Compound  Space group  Functional  Remark  Result
Al7P2As5  R3m  GFN1-xTB (tight binding)  -  unit cell volume (hexagonal axes) 904.9 Å³; number of formula units Z 3
β-tetrabromosilane  -  r2SCAN+D4  -  unit cell volume (20 atoms) 681.4 Å³; volume per atom 34.07 Å³
PuRu  Pm-3m  r²SCAN  doubtful  unit cell volume (2 atoms) 39.22 Å³
ordered Mg0.5Zn0.5Ge2O5  Amm2, No. 38  rigid-ion Morse (force field)  -  unit cell volume 342.3 Å³; number of atoms in the cell 32
Ti5ON3  R3m, No. 160  r²SCAN  -  unit cell volume (hexagonal axes) 1128 Å³; number of atoms in the cell 108; volume per atom 10.44 Å³
HfSi3C4  P-4m2, No. 115  r²SCAN  -  unit cell volume 93.17 Å³; number of atoms in the cell 8; volume per atom 11.65 Å³
BaN2  C2/c  GGA-PBEsol  -  unit cell volume 212.8 Å³; number of formula units Z 4; volume per atom 17.73 Å³
LiSbO2  R-3m  GGA-PBE  -  unit cell volume (hexagonal axes, Z = 3) 155.8 Å³
C18H22CoN4O16  P-1, No. 2  r2SCAN+rVV10  -  unit cell volume (Z = 1) 596.6 Å³
Ti3Pd5  P4/mmm  GGA-PBEsol  -  unit cell volume (Z = 1) 120.2 Å³; volume per atom 15.03 Å³
Al3Pt  Pm-3n, No. 223  GGA-PBEsol  -  unit cell volume 120.5 Å³; number of atoms in the cell 8
LiRh2Ge  Immm  HSE  -  unit cell volume (8 atoms) 99.35 Å³
flinkite (Mn3(AsO4)(OH)4)  -  r2SCAN+U  -  unit cell volume (Z = 4) 668.2 Å³
Al7InO12  Pm, No. 6  SevenNet-0 (machine-learned potential)  -  unit cell volume 248.4 Å³; number of formula units Z 1
NbW2Mo  P4mm  GGA-PBEsol  -  unit cell volume 63.99 Å³; number of formula units Z 1
Sr4CdCuP2As2  Pm  DFT-LDA  -  unit cell volume 264.6 Å³; number of atoms in the cell 10
Pb2ZrNbO6  P4mm, No. 99  GGA-PBEsol  -  unit cell volume 139.7 Å³; number of atoms in the cell 10
Ca2Pd(PO4)2  C2/m, No. 12  r²SCAN  -  unit cell volume 341.9 Å³; number of formula units Z 2
ordered W0.5Mo0.5Co3  P-6m2, No. 187  RPBE  -  unit cell volume (8 atoms) 94.60 Å³; volume per atom 11.82 Å³
CsNi2CoO6  P-31m, No. 162  r2SCAN+U+rVV10  -  unit cell volume 140.4 Å³; number of formula units Z 1
ordered Zn0.25Hg0.75S  Amm2, No. 38  N12  -  unit cell volume 383.4 Å³; number of atoms in the cell 16
MgNiGa5  P4/mmm, No. 123  r²SCAN  -  unit cell volume 113.7 Å³; number of atoms in the cell 7
W3MoS4Te4  P3m1, No. 156  DFT-LDA  -  unit cell volume 242.5 Å³; number of formula units Z 1; volume per atom 20.21 Å³
ordered NaIn0.5Al0.5Se2  I-4, No. 82  WC  -  unit cell volume (16 atoms) 447.9 Å³; volume per atom 27.99 Å³
TaTi3Si2Ge2  Pmmm  GGA-PBE  -  unit cell volume (Z = 1) 126.1 Å³
Hf6ZrIn  Amm2  r²SCAN  -  unit cell volume (16 atoms) 355.5 Å³
GeSiCSn  R3m  PET-OMAD-S (machine-learned potential)  -  unit cell volume (hexagonal axes) 219.8 Å³; number of atoms in the cell 12
PtCdAgZn  P4mm, No. 99  vdW-DF3-opt2  -  unit cell volume (Z = 1) 66.77 Å³
Pt3Co2  Cmmm, No. 65  r²SCAN  -  unit cell volume (10 atoms) 137.7 Å³
Ag2In2GeS6  Cc, No. 9  r²SCAN  -  unit cell volume 1039 Å³; number of formula units Z 4; volume per atom 23.61 Å³
Li2VH4  Pbam, No. 55  r²SCAN  -  unit cell volume 115.6 Å³; number of atoms in the cell 14
AlGe2TaO6  Fm-3m  DFT-LDA  -  unit cell volume 439.2 Å³; number of formula units Z 4; volume per atom 10.98 Å³